DFT results

[r2SCAN+rVV10] tetragonal Ca2Ga2SiO6(OH)2 (space group I-42m): magnetization M = 0.00 Bohr magnetons per atom
[DFT-r2SCAN] Y5CuAu4 (space group P4/mmm): absorptive part of the interband relative permittivity at 0.5 eV = 54, absorptive part of the interband relative permittivity at 0.75 eV = 49, absorptive part of the interband relative permittivity at 1 eV = 31, absorptive part of the interband relative permittivity at 1.25 eV = 12, absorptive part of the interband relative permittivity at 1.5 eV = 6.2, absorptive part of the interband relative permittivity at 2 eV = 5.0
[DFT-r2SCAN] tetragonal Ti-Ta-Cu-Au compound TiTaCuAu (space group P4mm): electronic density of states N(EF) with SO coupling = 0.44 per eV per atom
[DFT-r2SCAN] monoclinic GeMoO4 (space group P2_1/c): mean atomic volume = 10.3 A^3/atom
[DFT-r2SCAN] trigonal calcium nickel zinc phosphide Ca3Ni2Zn2P4 (space group P-3m1): enthalpy of formation = -0.93 eV/atom
[DFT-r2SCAN] orthorhombic TlAg2AsS4 (space group I222): unsigned quadrupole coupling constant (QCC) of As = 6.12 MHz, highest nuclear quadrupole resonance frequency of arsenic = 3.09 MHz, Vzz(S) = 20.1 ×10²¹ V/m², (Vxx − Vyy)/Vzz at the S site = 0.39, unsigned quadrupole coupling constant (QCC) of S = 33.8 MHz, highest nuclear quadrupole resonance frequency of sulfur = 17.3 MHz
[r2SCAN+rVV10] monoclinic Sr-Au-Bi compound Sr4Au2Bi5 (space group P2/m): density of states at the Fermi level = 0.40 per eV per atom
[DFT-r2SCAN] Ba3Ag2Sn2 (space group C2/m): average interband dielectric loss factor ε″ over the 800–2500 nm band = 15
[DFT-HSE06] trigonal sodium magnesium scandium chloride NaMgScCl6 (space group P-31c): calculated min. direct gap = 5.58 eV, calculated band-gap energy (incl. SOC) = 5.53 eV
[HSE06@PBE] InSbSiTe4, sheet, on the lattice of InSbGeTe4: calculated Eg (direct) = 0.686 eV
[r2SCAN+U] Ni3OF5 (space group P1): electron occupation of the 3d subshell per nickel atom = 8.1, occupied Ni 3d band center relative to the valence band maximum = -2.36 eV, electron occupation of the 2p subshell per oxygen atom = 4.8, occupied O 2p band center relative to the valence band maximum = -2.97 eV, electron occupation of the 2p subshell per fluorine atom = 5.7, occupied F 2p band center relative to the valence band maximum = -3.73 eV
[r2SCAN+U+rVV10] MoO(PO4) (space group P4/n), at 300 K: third-order anharmonic force in classically sampled thermal configurations as a percent of the harmonic force = 13, percent of heat-carrying phonon scattering due to four-phonon processes = 6, wave-like tunneling share of κL in percent = 2
[optB86b-vdW] orthorhombic manganese arsenide MnAs2 (space group Pnnm): magnetization M = 0.33 Bohr magnetons per atom
[DFT-r2SCAN] orthorhombic Tm-Ni-Al compound TmNiAl2 (space group Cmcm): shear modulus of elasticity = 67.1 GPa, Young modulus = 166 GPa, Poisson's ratio ν = 0.23, mass per unit volume = 6.86 g cm⁻³, bulk modulus B = 102 GPa, universal anisotropic index = 0.56
[optB88-vdW] orthorhombic AgPS(100) slab (space group Pnma), 11.8 Å slab (remark: doubtful: the gap is so narrow that the bands may be crossed or inverted): calculated band-gap energy = 0.08 eV
[r2SCAN+U] monoclinic sodium iron oxide Na3Fe2O6 (space group C2): electron effective mass = 8.20 mₑ
[DFT-r2SCAN] orthorhombic V-Ru-Ga compound V2RuGa (space group Immm) (remark: The state that began with all its spins parallel has lost its moments, and lies 5.6 meV per spin above this order in r2SCAN, which is far less than parallel spins do in the model. So its spins don't follow the model, and none of these values can be relied on): mean V spin moment together with the spin it induces in its surroundings = 0.86 μB
[DFT-r2SCAN] rhombohedral Ca2BiSbO6 (space group R3): electron occupation of the 6s subshell per bismuth atom = 1.8, occupied Bi 6s band center relative to the valence band maximum = -8.18 eV, electron occupation of the 6p subshell per bismuth atom = 1.3, occupied Bi 6p band center relative to the valence band maximum = -4.02 eV, electron occupation of the 5s subshell per antimony atom = 0.7, occupied Sb 5s band center relative to the valence band maximum = -7.97 eV
[r2SCAN with spin–orbit coupling] trigonal strontium magnesium phosphide SrMg2P2 (space group P-3m1): Seebeck tensor component Saa at 900 K without doping = -527 μV/K, thermopower S (undoped, c direction, 900 K) = 361 μV/K
[DFT-r2SCAN] tetragonal lanthanum ruthenium tin boride LaRu2Sn2B (space group P4/mmm): mean atomic volume = 18.8 A^3/atom
[vdW-DF3-opt2] triclinic NaYbP2S6 (space group P-1): spin moment per Yb atom = 0.52 μB
[DFT-r2SCAN] melt-quenched amorphous Si-Al-O (cation ratio Si:Al = 74:26) (remark: a learned potential made the glass): static dielectric constant ε0 = 4.47
[r2SCAN with HSE06 band edges] hexagonal scandium aluminum carbide ScAl3C3 (space group P6_3/mmc), substitutional Zr impurity at the Sc site: number of unpaired electrons in the +1 charge state = 0.00, number of unpaired electrons in the 0 charge state = 1
[DFT-r2SCAN] orthorhombic Y-Cu-Al compound YCu3Al2 (space group Cmmm): mass per unit volume = 5.89 g cm⁻³, energy above the convex hull of competing phases = -11 meV per atom, cohesive energy = 4.28 eV/atom, DOS at the Fermi level = 0.38 per eV per atom